{"compound": "Li7TaO6", "space_group": "R3", "system": "+1.2% uniaxial strain along [0001]", "method": "PBEsol", "volume [Å³/atom]": 9.2}
{"compound": "orthorhombic EuYNi2Ge4", "space_group": "No. 38", "method": "r2SCAN", "average Bader charge of Eu [e]": 1.34, "average Bader charge of Y [e]": 1.72, "average Bader charge of Ni [e]": -0.53, "average Bader charge of Ge [e]": -0.50}
{"compound": "monoclinic SrW2Se6", "space_group": "No. 12", "method": "PET-MAD-S 1.6 (machine-learned potential)", "remark": "without LO-TO splitting", "highest phonon wavenumber at q = 0 (without LO–TO splitting) [cm-1]": 301}
{"compound": "orthorhombic MnPd4Al", "space_group": "No. 65", "method": "r2SCAN", "magnitude of e²qQ/h at the Al site [MHz]": 0.496, "highest ν_NQR(Al) [MHz]": 0.144}